DFT results

compound	symmetry	theory	result
Cu₅Al	F4̄3m	HSE06	conventional cell volume 312.5 Å³; number of formula units Z 4; volume per atom 13.02 Å³
HfSn₃S₃Se₅	P3m1	LDA	conventional cell volume (Z = 1) 280.4 Å³
Ba₂PdO₃	Immm	r2SCAN	conventional cell volume (Z = 2) 210.0 Å³
MgZn₂O₃	Imm2	SevenNet-l3i5 (machine-learned potential)	conventional cell volume (12 atoms) 148.2 Å³
GaTeCl	P2₁/m	HSE06+D3	conventional cell volume 190.1 Å³; number of formula units Z 2
CeO (cerium monoxide)	Fm3̄m	GAM	conventional cell volume 134.4 Å³; number of formula units Z 4
FeCl₂F₂	Cmmm	r²SCAN+U+rVV10	conventional cell volume (Z = 2) 181.3 Å³; volume per atom 18.13 Å³
ZnLuGaSeTe₃	P1	r2SCAN	conventional cell volume (Z = 1) 227.1 Å³